PBEsol gives monoclinic HfO₈Ta₂Ti (P2/m) (remark: doubtful) a unit cell volume of 138.7 Å³ and a number of formula units Z of 1.
PBEsol gives WMoO6 (P4/mmm) a unit cell volume of 109.6 Å³ and a number of atoms in the cell of 8.
r2SCAN predicts that MgNi3Sn3 (R-3) has a unit cell volume (hexagonal axes) of 753.1 Å³, a number of formula units Z of 6 and a volume per atom of 17.93 Å³.
r2SCAN predicts that monoclinic Al₂Au₃RhS₆ (C2/m) has a unit cell volume of 458.8 Å³, a number of formula units Z of 2 and a volume per atom of 19.12 Å³.
r2SCAN gives orthorhombic Ba₆CuPt (Amm2) a unit cell volume of 750.4 Å³ and a number of atoms in the cell of 16.
PBEsol predicts that orthorhombic Cd₄Co (Ibam) has a unit cell volume (20 atoms) of 381.1 Å³.
r2SCAN predicts that triclinic CoNiSe₈V₄ (P-1) has a unit cell volume of 238.1 Å³ and a number of formula units Z of 1.
r2SCAN+rVV10 predicts that rock-salt IK has a unit cell volume of 343.8 Å³ and a number of formula units Z of 4.
r2SCAN predicts that monoclinic C₃In₃Ti₄W₂ (C2/c) has a unit cell volume (Z = 4) of 703.2 Å³.
BLYP predicts that InAs (P63/mmc) has a unit cell volume (Z = 2) of 106.4 Å³ and a volume per atom of 26.59 Å³.
optPBE-vdW gives rhombohedral BiO₆ScSr₂ (R-3) a unit cell volume (hexagonal axes) of 430.6 Å³ and a number of formula units Z of 3.
r2SCAN gives Rh4Zn3Ge (P4/mmm) a unit cell volume (8 atoms) of 106.6 Å³.
MACE-MPA-0 (machine-learned potential) gives rhombohedral Al₂AsSb (R3m) a unit cell volume (hexagonal axes) of 316.2 Å³, a number of formula units Z of 3 and a volume per atom of 26.35 Å³.
r2SCAN gives orthorhombic CuHfLiSe₃ (Pnma) a unit cell volume (Z = 4) of 495.6 Å³.
PBEsol gives orthorhombic AsBiFr₄Sb₄ (Fmm2) a unit cell volume (Z = 4) of 1920 Å³ and a volume per atom of 47.99 Å³.
r2SCAN+rVV10 gives rhombohedral AsIn₃S₃ (R-3m) a unit cell volume (hexagonal axes) of 1009 Å³ and a number of atoms in the cell of 42.